{"formula": "cubic InMn₃C", "sg": "Pm-3m, #221", "xc": "r2SCAN meta-GGA", "root-mean-square displacement of Mn along one axis at 0 K [Å]": 0.043, "root-mean-square displacement of In along one axis at 0 K [Å]": 0.036, "root-mean-square displacement of C along one axis at 0 K [Å]": 0.054}